Simulation summary

- alpha-cristobalite SiO2 (P43212): MACE-MPA-0 (machine-learned potential) unit cell volume (12 atoms) 186.1 Å³, volume per atom 15.51 Å³
- Sr2PbO4-type Cd2SnO4: optPBE-vdW unit cell volume 187.0 Å³, number of atoms in the cell 14